Simulation summary

Task: estimate the DFT (r2SCAN) result for Au$_7$Ga$_2$In$_2$ (C2/m).
Answer: E$_{hull}$ 15 meV atom⁻¹, cohesive energy 3.30 eV/atom, electronic density of states at the Fermi level N(E$_F$) 0.25 per eV per atom, bare electronic specific heat coefficient γ 6.5 mJ/(mol K²), density 13.22 g/cm^3 and formation enthalpy with spin-orbit coupling -0.179 eV/atom

Q: What does PBEsol+DMFT give for a (10-10) film of Mg2Co3Ga (about 8 Å thick (on the ordered crystal's own axes))?
A: The electronic heat capacity coefficient is 85.14 mJ/(mol K²).

Q: What does PBEsol+DMFT give for NbAl5 (P6322)?
A: The electronic heat capacity coefficient is 12.726 mJ/(mol K²).

Q: What does PBEsol+DMFT give for BaNb$_3$O$_8$ (C2/m)?
A: The electronic heat capacity coefficient is 35.05 mJ/(mol K²).